{"compound": "Zr3BC3", "space_group": "P4/mmm", "method": "HSE06 hybrid DFT", "bulk modulus B0 [GPa]": 216}
{"compound": "cubic Ca-Y-Al compound CaYAl₄", "space_group": "#216", "method": "r2SCAN meta-GGA", "bulk modulus B0 [GPa]": 73}
{"compound": "Ba2PdAg2", "space_group": "C2/m", "method": "r2SCAN meta-GGA", "bulk modulus B0 [GPa]": 33}
{"compound": "triclinic AlGaZnSeTe₃", "space_group": "#1", "method": "HSE12", "bulk modulus B0 [GPa]": 35}
{"compound": "alpha-Al₃Dy", "method": "r2SCAN meta-GGA", "bulk modulus B0 [GPa]": 81}
{"compound": "cubic strontium zirconium tin oxide (Sr₂ZrSnO₆)", "space_group": "#225", "method": "r2SCAN meta-GGA", "bulk modulus B0 [GPa]": 168}
{"compound": "tetragonal barium iridium oxide (Ba₂IrO₄)", "space_group": "#123", "method": "r2SCAN meta-GGA", "bulk modulus B0 [GPa]": 63}
{"compound": "orthorhombic titanium niobium boride (TiNbB₂)", "space_group": "#38", "method": "r2SCAN meta-GGA", "bulk modulus B0 [GPa]": 244}
{"compound": "rhombohedral titanium zirconium vanadium carbide (Ti₄ZrV₃C₄)", "space_group": "#160", "method": "GGA-PBEsol", "bulk modulus B0 [GPa]": 158}
{"compound": "trigonal chromium oxide (Cr₃O₈)", "space_group": "#147", "method": "r2SCAN+U", "bulk modulus B0 [GPa]": 19}
{"compound": "hexagonal Ni-In-Sn compound Ni₃InSn₂", "space_group": "#191", "method": "r2SCAN meta-GGA", "bulk modulus B0 [GPa]": 125}
{"compound": "orthorhombic potassium nickel selenide (K₂Ni₃Se₄)", "space_group": "#70", "method": "r2SCAN meta-GGA", "bulk modulus B0 [GPa]": 26}
{"compound": "orthorhombic tungsten iridium phosphide (WIrP)", "space_group": "#62", "method": "r2SCAN meta-GGA", "bulk modulus B0 [GPa]": 276}
{"compound": "tetragonal Zr-Ta-Zn compound Zr₅TaZn₄", "space_group": "#123", "method": "r2SCAN meta-GGA", "bulk modulus B0 [GPa]": 116}
{"compound": "monoclinic Ca-Ag-In compound CaAg₃In₂", "space_group": "#12", "method": "r2SCAN meta-GGA", "bulk modulus B0 [GPa]": 64}
{"compound": "monoclinic SrSe₂F₁₀", "space_group": "#15", "method": "r2SCAN+rVV10", "bulk modulus B0 [GPa]": 32}
{"compound": "monoclinic AlPO₄", "space_group": "#4", "method": "r2SCAN meta-GGA", "bulk modulus B0 [GPa]": 17, "measured": "AlPO4 (phase not stated): bulk modulus = 36 GPa"}
{"compound": "orthorhombic SnBa₂OS₃", "space_group": "#71", "method": "MACE-MPA-0 (machine-learned potential)", "bulk modulus B0 [GPa]": 49}
{"compound": "monoclinic Mn-Ni compound MnNi₂", "space_group": "#8", "method": "SevenNet-0 (machine-learned potential)", "bulk modulus B0 [GPa]": 151}
{"compound": "Ti2PdAl", "space_group": "P4/mmm", "method": "r2SCAN meta-GGA", "bulk modulus B0 [GPa]": 138}
{"compound": "rhombohedral barium chromium ruthenium oxide (Ba₂CrRuO₆)", "space_group": "#166", "method": "r2SCAN meta-GGA", "bulk modulus B0 [GPa]": 129}
{"compound": "cubic scandium cobalt ruthenium silicide (ScCoRuSi)", "space_group": "#216", "method": "r2SCAN meta-GGA", "bulk modulus B0 [GPa]": 205}
{"compound": "monoclinic tantalum molybdenum oxide (TaMoO₅)", "space_group": "#15", "method": "r2SCAN+U", "bulk modulus B0 [GPa]": 206}
{"compound": "tetragonal Co-Ni-In compound Co₄NiIn₅", "space_group": "#123", "method": "r2SCAN meta-GGA", "bulk modulus B0 [GPa]": 114}
{"compound": "tetragonal palladium zinc phosphide (Pd₅ZnP)", "space_group": "#123", "method": "r2SCAN meta-GGA", "bulk modulus B0 [GPa]": 175}
{"compound": "orthorhombic Sc-Mg-In compound Sc₂Mg₅In", "space_group": "#38", "method": "r2SCAN meta-GGA", "bulk modulus B0 [GPa]": 51}
{"compound": "tetragonal Ti-V compound TiV₂", "space_group": "#139", "method": "r2SCAN meta-GGA", "bulk modulus B0 [GPa]": 115}
{"compound": "hexagonal scandium gold silicide (Sc₂AuSi₃)", "space_group": "#187", "method": "PET-MAD-S 1.6 (machine-learned potential)", "remark": "doubtful: it relaxed to a cell whose proportions differ from the given one's by over 8%", "bulk modulus B0 [GPa]": 87}
{"compound": "tetragonal ordered Hf₀.₅Ti₀.₅TaRe₂", "space_group": "#123", "method": "r2SCAN meta-GGA", "bulk modulus B0 [GPa]": 262}
{"compound": "tetragonal Pt-Ni compound Pt₅Ni₃", "space_group": "#123", "method": "GGA-PBEsol", "bulk modulus B0 [GPa]": 258}
{"compound": "tetragonal plutonium platinum germanide (Pu₂Pt₂Ge)", "space_group": "#127", "method": "PET-OMat-S (machine-learned potential)", "remark": "not the ground state", "bulk modulus B0 [GPa]": 102}
{"compound": "rhombohedral Cr₃Cu₂GeS₈", "space_group": "#166", "method": "r2SCAN meta-GGA", "bulk modulus B0 [GPa]": 96}